1. Hf2Ni2AlAs in I-42d, -1% uniaxial strain along [001]: r2SCAN+rVV10 (remark: doubtful) effective mass of electrons 0.65 m_e
2. Ag3NbSe2S2 in Cmm2, Cr on the Nb site (Cr(Nb)), in the growth that favours it most: r2SCAN+rVV10 with HSE06 band edges (remark: further charges may be stable) defect formation energy at mid-gap 1.41 eV
3. BeO(10-10) on top of InSe(0001) [P63/mmc]: r2SCAN+rVV10 work of separation 0.285 J/m^2, shortest nearest-neighbour distance across the interface 3.09 angstrom, interface dipole potential -0.0246 eV
4. C16H16N2O2 in P-1: r2SCAN+rVV10 n(C 2p) per atom summed over filled states 2.8, normalized first moment of the occupied C 2p projected density of states about the VBM -4.80 eV, n(H 1s) per atom summed over filled states 0.7, normalized first moment of the occupied H 1s projected density of states about the VBM -5.67 eV, n(O 2p) per atom summed over filled states 4.7, normalized first moment of the occupied O 2p projected density of states about the VBM -3.60 eV
5. Sc2Pd2Ga3Ge in Cm: r²SCAN N(E_F) 0.26 per eV per atom
6. Sr3Pd in Cmcm: r2SCAN+rVV10 color coordinate L* 81, color coordinate a* -2, colour coordinate b* 15, C* (CIELAB color) 15
7. Hg2MoO3(SeO3) in Pbcm: r²SCAN splitting of the top two valence bands 0.00 eV
8. AgZn5 in F-43m: HSE12s volume per atom 15.7 A^3/atom
9. Al2Sn(BO3)2F2 in I41/amd, Sn vacancy defect (v(Sn)), in the growth that favours it most: r2SCAN with HSE06 band edges (remark: further charges may be stable) defect formation energy at mid-gap 2.46 eV
10. Hf5Ir3 in P63/mcm: RPBE RPBE adsorption energy of H -0.767 eV
11. NiCoGaO4 in P4122: HSE06 computed band gap 3.38 eV
12. Mg2HgS3 in Fdd2, Mg vacancy defect (v(Mg)), site 8a at 0 0 0: HSE06 (+4/+2) charge transition level above the VBM 0.56 eV, (+4/+2) charge transition level below the CBM 2.19 eV, (+2/0) charge transition level above the VBM 1.09 eV, (+2/0) charge transition level below the CBM 1.66 eV, (0/-2) charge transition level above the VBM 1.55 eV, (0/-2) charge transition level below the CBM 1.19 eV
13. LaAg2Si2 in I4/mmm: PBEsol net magnetic moment μ 0.00 Bohr magnetons per atom
14. CaIn2SnBi2(110) in Pmc21, 4.2 Å film: PET-MAD-S 1.6 (machine-learned potential) E_surf 0.37 J/m^2
15. CsInIBr in Pm: r2SCAN+rVV10 shifted to the HSE06 gap computed excess of the optical onset over the energy gap 0.41 eV, lowest photon energy with direct absorption coefficient α_dir ≥ 10 μm⁻¹ 3.46 eV, absorption coefficient at 589 nm from direct transitions 0.00 per μm, ideal solar cell efficiency for a 0.5 μm thick absorber with direct absorption only 6.9 %
16. LaY2ScSe4 in P2/m: r²SCAN σ_abs/V for a small spherical nanoparticle in water at λ = 400–700 nm 44 μm²/μm³, σ_abs/V for a small spherical nanoparticle in water at λ = 700–1350 nm 10 μm²/μm³